Task: estimate the r2SCAN result for GaPt$_3$Co$_2$ (Cmmm) (remark: the magnetic order is undecided).
Answer: magnetic moment 4.67 μB/formula unit

Task: estimate the HSE06 result for SnCdCu$_2$TeS$_3$ (Cm).
Answer: magnetic moment 0.00 μB/formula unit